Crystal	Symmetry	Theory	Result
rutile titanium(IV) oxide	P4₂/mnm	DFT-PBEsol	volume of the unit cell 62.05 Å³; number of atoms in the cell 6; volume per atom 10.34 Å³
Ti₂Ta₂SSe₇	P3m1	r2SCAN+D3(BJ)	volume of the unit cell 258.5 Å³; number of formula units Z 1
LuScInF7	Immm	DFT (LDA)	volume of the unit cell 576.9 Å³; number of atoms in the cell 40
Li₂Mg(CO₃)₂	P1̄	DFT-HSE06	volume of the unit cell (11 atoms) 103.8 Å³
La36NbW5O72	P-1	DFT-r2SCAN	volume of the unit cell (114 atoms) 1829 Å³
Sn5ZnSe5Te	Pmm2	SevenNet-l3i5 (machine-learned potential)	volume of the unit cell 338.9 Å³; number of atoms in the cell 12
Cd₄MgTe₅	R3̄m	DFT-PBEsol	volume of the unit cell (hexagonal axes) 804.1 Å³; number of formula units Z 3; volume per atom 26.80 Å³
In₂Pb₇	P3̄1m	DFT-PBEsol	volume of the unit cell 262.5 Å³; number of formula units Z 1